DFT results

Task: estimate the r2SCAN meta-GGA result for MnRuO4 (I41md).
Answer: net moment 0.00 μB per atom

Q: What does r2SCAN+U+rVV10 give for C6H12K2MnN8O16 (P-1)?
A: The net moment is 0.11 μB per atom.

Q: What does r2SCAN+U give for Bi24Cu7FeO48 (C2)?
A: The net moment is 0.06 μB per atom.

Task: estimate the HSE06 hybrid DFT result for Mn2PtPdNi2 (P4/mmm) (at 4 gigapascals).
Answer: net moment 1.80 μB per atom

Task: estimate the r2SCAN+U+rVV10 result for Rb2VCl4F2 (C2/m).
Answer: net moment 0.00 μB per atom

Q: What does DFT-LDA give for tetramanganese nitride (Mn4N) (Pm-3m) (biaxially strained by +3% in the (110) plane, cell otherwise fixed) (remark: doubtful)?
A: The net moment is 0.31 μB per atom.
Experiment gives unstrained Mn4N (Pm-3m) a saturation moment per atom of 0.24 μB (0 K, magnetization).

Task: estimate the vdW-DF2 result for Ir2CoPt (R3m).
Answer: net moment 0.42 μB per atom

Task: estimate the r2SCAN+U result for KNi(SeO4)2 (P-1).
Answer: net moment 0.00 μB per atom

Q: What does r2SCAN meta-GGA give for VWMn2 (P4/mmm)?
A: The net moment is 0.43 μB per atom.

Task: estimate the r2SCAN+rVV10 result for Y5Bi3S (P63/mcm).
Answer: net moment 0.00 μB per atom

Task: estimate the r2SCAN+U+rVV10 result for BaMnBr5 (C2/c).
Answer: net moment 0.00 μB per atom

Task: estimate the HSE06 hybrid DFT result for Mn5Te4 (I4/m) (opposite spins on successive (001) layers).
Answer: net moment 0.00 μB per atom

Q: What does r2SCAN+rVV10 give for Ba8PtN2 (C2/c)?
A: The net moment is 0.06 μB per atom.

Q: What does r2SCAN meta-GGA give for CrFeAl2 (Fm-3m)?
A: The net moment is 0.82 μB per atom.

Task: estimate the r2SCAN0 result for ordered Rb0.5Li0.5Cl (Cmcm).
Answer: net moment 0.00 μB per atom

Q: What does r2SCAN+U give for V2MoF8 (C2/m)?
A: The net moment is 0.00 μB per atom.

Q: What does r2SCAN meta-GGA give for HfMo2Mn (P4mm)?
A: The net moment is 0.00 μB per atom.

Task: estimate the r2SCAN meta-GGA result for Cu3Sc2AlO6 (R-3c).
Answer: net moment 0.00 μB per atom

Q: What does r2SCAN+rVV10 give for MgZrAs2Se6 (P-31m)?
A: The net moment is 0.00 μB per atom.

Task: estimate the r2SCAN+rVV10 result for cadmium(II) selenide (CdSe) (Fm-3m).
Answer: net moment 0.00 μB per atom

Q: What does r2SCAN+rVV10 give for In3AlBi4 (P-43m)?
A: The net moment is 0.00 μB per atom.

Q: What does GGA-PBEsol give for FeCo3Pd (P-1) (P-1 order with 62% unlike pairs)?
A: The net moment is 1.58 μB per atom.

Q: What does r2SCAN+U+rVV10 give for MgV2I6 (C2/m)?
A: The net moment is 0.00 μB per atom.

Q: What does r2SCAN meta-GGA give for LiAmF4 (I41/a)?
A: The net moment is 0.00 μB per atom.

Q: What does HSE06 hybrid DFT give for La3SnN2 (C2/m) (remark: the magnetic order is undecided)?
A: The net moment is 0.07 μB per atom.

Task: estimate the r2SCAN meta-GGA result for ErNiSi (Pnma) (remark: 4f moments left out).
Answer: net moment 0.00 μB per atom

Q: What does r2SCAN+U+rVV10 give for GaV2O4 (P2/c)?
A: The net moment is 0.00 μB per atom.

Q: What does r2SCAN+U give for Zr11VO24 (P1)?
A: The net moment is 0.03 μB per atom.

Task: estimate the r2SCAN meta-GGA result for MgNiPd2 (P4/mmm).
Answer: net moment 0.00 μB per atom

Q: What does r2SCAN+U give for NaCeSnCl6 (P-31c)?
A: The net moment is 0.11 μB per atom.

Q: What does vdW-DF2 give for FeGe(OH)6 (P1)?
A: The net moment is 0.00 μB per atom.

Q: What does r2SCAN meta-GGA give for Li6CuH8 (Fm-3m)?
A: The net moment is 0.00 μB per atom.